Simulation summary

r²SCAN predicts that ScMnAsO in P4/nmm has a bulk modulus of 85 GPa. r²SCAN+U gives Sr2Ni(PO4)2 in P2_1/c a bulk modulus of 77 GPa. r²SCAN predicts that La4RhSi5O18 in P1 has a bulk modulus of 80 GPa. r²SCAN gives FeCo3Ni3 in P6_3/m a bulk modulus of 217 GPa.